Computed values

1. Ba1 Ca3 Ge4 Zn4 (C2/m), -1.6% uniaxial strain along [001]: DFT-HSE06 atomic volume 23 Å³/atom
2. Hf2Ru3N5 (I4/mmm): DFT-r2SCAN atomic volume 11 Å³/atom